Simulation summary

r2SCAN+rVV10 gives Ba₃Mg₂P₄ (barium magnesium phosphide) (C2/m) an onset of interband transitions of 1.68 eV, a total solar absorptance of an opaque surface of 70 %, a daylight transmission at 10 nm thickness of 53 %, a bandwidth of hyperbolic dispersion of 0.00 eV and an average interband contribution to Im(ε) in the 800–2500 nm range of 0.46. r2SCAN+rVV10 gives Cu₂GeTe₂ (C2/c) an onset of interband transitions of 0.58 eV, a total solar absorptance of an opaque surface of 48 %, a daylight transmission at 10 nm thickness of 25 %, a bandwidth of hyperbolic dispersion of 0.00 eV and an average interband contribution to Im(ε) in the 800–2500 nm range of 19. r2SCAN predicts that B₂O₄Yb (Pbcn) has an onset of interband transitions of 1.18 eV, a total solar absorptance of an opaque surface of 88 %, a daylight transmission at 10 nm thickness of 88 %, a bandwidth of hyperbolic dispersion of 0.00 eV and an average interband contribution to Im(ε) in the 800–2500 nm range of 0.95. r2SCAN gives MoSi2-type FeAl2 (I4/mmm) an onset of interband transitions of 0.74 eV, a total solar absorptance of an opaque surface of 49 %, a daylight transmission at 10 nm thickness of 16 %, a bandwidth of hyperbolic dispersion of 0.00 eV and an average interband contribution to Im(ε) in the 800–2500 nm range of 7.3.